Computed values

[DFT (r2SCAN)] CeRe5B4 in P2/m: bulk modulus = 254 GPa
[DFT-PBEsol] AlMo3 in Pm-3m, no. 221: density = 8.629 g/cm³, mean distance to the nearest neighbour = 2.777 Å, lattice constant a = 3.928 Å, mean distance from the Al site to its 12 nearest neighbours = 2.777 Å [measured: AlMo3 (Pm-3n): density 8.2 g/cm³]